Simulation summary

crystal & symmetry & theory & remark & result \\
\hline
NbS (niobium monosulfide) & No. 187 & PET-OMat-S (machine-learned potential) & - & unit cell volume (Z = 1) 31.68 Å³ \\
potassium magnesium iron arsenide KMgFe4As4 & No. 123 & DFT (r2SCAN) & - & unit cell volume (Z = 1) 190.6 Å³ \\
lead tin selenide PbSnSe2 & No. 160 & MS-B86bl & - & unit cell volume (hexagonal axes, 12 atoms) 357.0 Å³; volume per atom 29.75 Å³ \\
cadmium mercury selenide CdHg4Se5 & No. 82 & DFT (r2SCAN) & - & unit cell volume 590.6 Å³; number of atoms in the cell 20 \\
magnesium gold oxide MgAuO2 & No. 65 & DFT-PBEsol & - & unit cell volume 190.6 Å³; number of atoms in the cell 16 \\
niobium molybdenum sulfide NbMoS4 & No. 8 & r2SCAN+D3(BJ) & - & unit cell volume (Z = 2) 221.7 Å³; volume per atom 18.47 Å³ \\
HfV2Rh9 intermetallic & No. 164 & r2SCAN+SOC & - & unit cell volume (Z = 1) 167.6 Å³ \\
Na2Sc3Au4 & I4/mmm & r2SCAN+rVV10 & - & unit cell volume 382.7 Å³; number of formula units Z 2 \\
scandium aluminum indium oxide Sc2AlInO6 & No. 14 & r2SCAN+D3(BJ) & - & unit cell volume 209.0 Å³; number of formula units Z 2; volume per atom 10.45 Å³ \\
Al2Ga2PSb3 & No. 156 & PET-OMat-S (machine-learned potential) & - & unit cell volume 220.8 Å³; number of formula units Z 1 \\
potassium aluminum telluride K3AlTe3 & No. 14 & r2SCAN+rVV10 & - & unit cell volume (28 atoms) 1034 Å³ \\
Au2S3Si & No. 36 & r2SCAN+rVV10 & - & unit cell volume (Z = 4) 535.4 Å³ \\
Al3GaMn3O12Y & No. 148 & hybrid DFT (HSE06) & not the ground state & unit cell volume (hexagonal axes, 60 atoms) 560.9 Å³ \\
CdSe (cadmium selenide) & No. 152 & SCAN & - & unit cell volume (6 atoms) 152.4 Å³; volume per atom 25.40 Å³ \\
Ti4MnBi2 intermetallic & No. 140 & DFT (r2SCAN) & - & unit cell volume 560.6 Å³; number of atoms in the cell 28; volume per atom 20.02 Å³ \\
KNa3In2Al2 intermetallic & No. 115 & DFT-PBEsol & - & unit cell volume (8 atoms) 192.2 Å³; volume per atom 24.02 Å³ \\